First-principles data

According to r²SCAN+U, monoclinic K3Np(PO4)2 [P2_1/m, monoclinic] has a mean Bader basin volume (K) of 18.1 Å³, a mean Bader basin volume (Np) of 18.3 Å³, a mean Bader basin volume (P) of 2.8 Å³ and a mean Bader basin volume (O) of 15.5 Å³.